La3Mg3Zn8 (space group Immm, #71) | DFT (r2SCAN) | colour CIELAB (L*): 83 | colour CIELAB (a*): 1 | colour CIELAB (b*): -1 | colour CIELAB (C*): 2
AgGa2Al (space group P3m1, #156) | DFT (r2SCAN) | colour CIELAB (L*): 94 | colour CIELAB (a*): 1 | colour CIELAB (b*): 2 | colour CIELAB (C*): 2
Ba2CuZn6Ga (space group R-3m) | DFT (r2SCAN) | colour CIELAB (L*): 82 | colour CIELAB (a*): -2 | colour CIELAB (b*): 0.00 | colour CIELAB (C*): 2
TiCo2Cu (space group Fm-3m, #225) | DFT (r2SCAN) | colour CIELAB (L*): 77 | colour CIELAB (a*): -1 | colour CIELAB (b*): -2 | colour CIELAB (C*): 2